{"formula": "Ca4 S5 Sn1", "sg": "I4", "case": "mobile holes (h⁺)", "xc": "r2SCAN+SOC", "thermoelectric power at 900 K and a carrier density of 1e+18 cm⁻³ [μV K⁻¹]": 675, "thermoelectric power at 900 K and a carrier density of 1e+19 cm⁻³ [μV K⁻¹]": 476, "thermoelectric power at 900 K and a carrier density of 1e+20 cm⁻³ [μV K⁻¹]": 276, "thermoelectric power at 900 K and a carrier density of 1e+21 cm⁻³ [μV K⁻¹]": 62}
{"formula": "As2 Ba1 Sr2", "sg": "P-3m1", "case": "n-type conduction", "xc": "r2SCAN+SOC", "thermoelectric power at 600 K and a carrier density of 1e+18 cm⁻³ [μV K⁻¹]": -653, "thermoelectric power at 600 K and a carrier density of 1e+19 cm⁻³ [μV K⁻¹]": -456, "thermoelectric power at 600 K and a carrier density of 1e+20 cm⁻³ [μV K⁻¹]": -263, "thermoelectric power at 600 K and a carrier density of 1e+21 cm⁻³ [μV K⁻¹]": -104}
{"formula": "Cd3 Mg3 S4 Se2", "sg": "P3m1", "case": "on the lattice of Mg3Zn3S4Se2", "xc": "HSE06 hybrid DFT", "computed band gap E_g [eV]": 2.66}
{"formula": "P63mc CdS(10-10) on P4/nmm LaSF(001)", "xc": "r2SCAN+rVV10", "work of separation [J m⁻²]": 0.549, "closest atomic contact across the interface [Å]": 2.67, "interface dipole Δ [eV]": 0.415}